ZnMg2Ba (space group #160) by r2SCAN => unscreened intraband plasma energy 3.64 eV, lowest of the three principal unscreened plasma energies 2.43 eV, energy of the lowest plasmon mode 8.89 eV, plasmonic quality factor −ε_1/ε_2 at 633 nm 0.26, total solar absorptance of an opaque surface 39 %, T_vis of a 10 nm film 35 %